DFT results

compound	space group	case	theory	r2SCAN work of adhesion to Pd(001) [J m⁻²]	r2SCAN wetting ratio with Pd(001)	r²SCAN-calculated excess energy per unit area of the interface with Pd(001) [J m⁻²]
ilmenite-type CuVO3	R-3	partner: Pd(001), face: (0 1 2)	DFT-r2SCAN	1.07	0.31	1.63